DFT results

When Sr2Pd3ZnGe4 (P-4m2) is calculated with GGA-PBEsol, the unit-cell volume (10 atoms) is 193.8 Å³ and the volume per atom is 19.38 Å³.
When ZrTaC2 (C2/m) is calculated with DFT-LDA, the unit-cell volume is 277.7 Å³, the number of formula units Z is 6 and the volume per atom is 11.57 Å³.
We ran GGA-PBEsol on Sn2GeSeTe2 (P3m1) and found that its unit-cell volume is 167.1 Å³ and its number of formula units Z is 1.
When AgBiI4 (Imma) is calculated with r²SCAN, the unit-cell volume is 964.9 Å³, the number of formula units Z is 4 and the volume per atom is 40.20 Å³.
When AlZnSbSe (R3m) is calculated with r²SCAN, the unit-cell volume (hexagonal axes) is 314.8 Å³ and the number of atoms in the cell is 12.
When SiSn (P3m1) is calculated with GFN1-xTB (tight binding), the unit-cell volume is 219.4 Å³ and the number of formula units Z is 4.
When BiTlSe2 (R-3m) is calculated with r²SCAN, the unit-cell volume (hexagonal axes, 12 atoms) is 361.8 Å³.
We ran r²SCAN on LiSrC2N (P1) and found that its unit-cell volume (5 atoms) is 72.60 Å³ and its volume per atom is 14.52 Å³.
We ran GGA-PBE on Li2CsSb (Pmmn) and found that its unit-cell volume (8 atoms) is 258.7 Å³.
We ran r²SCAN+rVV10 on Lu3As2Se (P-3m1) and found that its unit-cell volume (6 atoms) is 134.3 Å³.
We ran r²SCAN on K2TiS3 (Cmcm) and found that its unit-cell volume (24 atoms) is 637.7 Å³.
We ran r²SCAN on IrFe3Zr2 (R-3m) and found that its unit-cell volume (hexagonal axes) is 279.4 Å³ and its number of atoms in the cell is 18.
When ScGaP (P-62m) is calculated with GGA-PBEsol, the unit-cell volume (Z = 3) is 149.7 Å³.
When MgSc2NbO6 (R32) is calculated with SevenNet-l3i5 (machine-learned potential), the unit-cell volume (hexagonal axes) is 366.6 Å³ and the number of formula units Z is 3.
When Zn2Na2AsP (P-4m2) is calculated with MS1, the unit-cell volume is 118.1 Å³ and the number of formula units Z is 1.
When AuBa2LiP2 (P-6m2) is calculated with r²SCAN+rVV10, the unit-cell volume (Z = 1) is 151.5 Å³.
When BeSrF4 (P2_1/c) is calculated with r²SCAN, the unit-cell volume (24 atoms) is 295.7 Å³.
When UB4 (P4/mbm) is calculated with GGA-PBE, the unit-cell volume (Z = 4) is 194.4 Å³.
When rock-salt InSe (Fm-3m) is calculated with r²SCAN, the unit-cell volume (8 atoms) is 201.4 Å³.
When Nd3Cu2Sc(SO4)4(TeO3)4 (P1) is calculated with r²SCAN+U, the unit-cell volume (42 atoms) is 577.9 Å³.
When IrAsTe (Pmn2_1) is calculated with GGA-PBEsol, the unit-cell volume is 122.1 Å³, the number of formula units Z is 2 and the volume per atom is 20.35 Å³.
When NaSb2NbO6 (P4mm) is calculated with PBE+D3(BJ), the unit-cell volume (Z = 1) is 144.2 Å³.
When Sc4C2SbAs (P-6m2) is calculated with PET-MAD-S 1.6 (machine-learned potential), the unit-cell volume is 137.2 Å³ and the number of atoms in the cell is 8.
When Co2Ni3Te8 (C2/m) is calculated with r²SCAN, the unit-cell volume is 602.7 Å³, the number of atoms in the cell is 26 and the volume per atom is 23.18 Å³.
We ran MACE-MPA-0 (machine-learned potential) on MoIrPt8 (P4/m) and found that its unit-cell volume is 153.9 Å³ and its number of atoms in the cell is 10.
When BiZn2Pb2SbF2 (P4mm) is calculated with BLYP, the unit-cell volume is 198.7 Å³ and the number of formula units Z is 1.
We ran optPBE-vdW on Ba2Br5 (Ibam) and found that its unit-cell volume is 943.4 Å³ and its number of formula units Z is 4.
When AgP3S6 (P2/c) is calculated with r²SCAN, the unit-cell volume (Z = 2) is 465.4 Å³.
When half-Heusler CdLiSb is calculated with r²SCAN, the unit-cell volume (Z = 4) is 298.6 Å³.
We ran rev-vdW-DF2 on RuPdCaSi2 (F222) and found that its unit-cell volume is 341.4 Å³ and its number of formula units Z is 4.
We ran SevenNet-l3i5 (machine-learned potential) on ZrTiSe4 (P21/m) and found that its unit-cell volume (12 atoms) is 270.2 Å³.
When InGaO3 (R-3) is calculated with MACE-MPA-0+D3(BJ) (machine-learned potential), the unit-cell volume (hexagonal axes, 30 atoms) is 340.2 Å³.